DFT results

Cd2SnSiAs4 (I-4), (001) surface, ending in half a plane of CdSn over 2 As, from the bulk band edges
functional: HSE06
surface ionization energy: 4.93 eV

Ca₄SiN₄ (101̄) surface (P2₁/c), outermost layer Si, subsurface N, from the bulk band edges
functional: r2SCAN
surface ionization energy: 3.97 eV

Zn₄CdSe₅ (100) surface (I4̄m2), outermost layer Zn4CdSe5, subsurface Zn4CdSe5, from the bulk band edges
functional: HSE06
surface ionization energy: 6.25 eV

BeCN₂ (110) surface (I4̄2d), 5.4 Å film
functional: r2SCAN
surface ionization energy: 6.82 eV

NiMg₂Na₂H₆ (110) surface (Pnma), outermost layer NaH, subsurface NaMg₂H₂, from the bulk band edges
functional: r2SCAN
surface ionization energy: 3.06 eV

CoNd₂BaO₅ (011) surface (Immm), outermost layer half a plane of Ba, subsurface O, from the bulk band edges
functional: r²SCAN+U
remark: 4f levels left out
surface ionization energy: 2.89 eV

Sb₂Te₂S (0001) surface (R3̄m)
functional: r²SCAN+rVV10
surface ionization energy: 5.01 eV

cubic potassium hexachlorotellurate (311) surface, outermost layer Cl (out of KCl₃), subsurface KCl₂ (out of KCl₃) and Te, from the bulk band edges
functional: HSE06
surface ionization energy: 6.92 eV

Ga2GeO4 (Ama2), (100) surface, ending in O over Ga, from the bulk band edges
functional: HSE06
surface ionization energy: 7.21 eV

In₂BaAs₂ (001) surface (P2/m), outermost layer In, subsurface As, from the bulk band edges
functional: HSE06
surface ionization energy: 3.50 eV

TiSnO4 (I41md), (100) surface
functional: r²SCAN+rVV10
surface ionization energy: 7.93 eV

Zn₃TeSe₂ (331̄) surface (Cc), outermost layer Zn, subsurface Zn₂TeSe₂, from the bulk band edges
functional: HSE06
surface ionization energy: 5.95 eV

GeAs₄Se₇ (101̄2) surface (P3̄m1), outermost layer Se, subsurface AsSe, from the bulk band edges
functional: HSE06
surface ionization energy: 5.10 eV

BaZnMnF6 (P312), (10-11) surface, ending in F over F and Mn, from the bulk band edges
functional: r²SCAN+U
surface ionization energy: 5.84 eV

CdAg₂SiTe₂Se₂ (001) surface (C2), outermost layer half a plane of Cd, subsurface Te, from the bulk band edges
functional: HSE06
surface ionization energy: 5.67 eV

mercury(II) metavanadate (201) surface (C2/m)
functional: r²SCAN+rVV10
surface ionization energy: 7.83 eV